AlAu6Pd2 (110) in C2/m, 11.6 Å slab by HSE12s => work function 4.76 eV
Li13Sn5 (10-11) in P-3m1, outermost layer Sn, subsurface Li, Li, Li, Li, Sn, Li, Li and Sn by r2SCAN => work function 3.28 eV